compound & space group & method & result \\
\hline
AgAu2Al2 & P4/mbm & DFT (r2SCAN) & closest Au–Al contact distance 2.61 Å; closest Ag–Au contact distance 2.87 Å \\
Ba2NpTiO6 & Fm-3m & DFT (r2SCAN) & closest Ti–O contact distance 1.98 Å; closest Np–O contact distance 2.22 Å; closest Ba–O contact distance 2.97 Å \\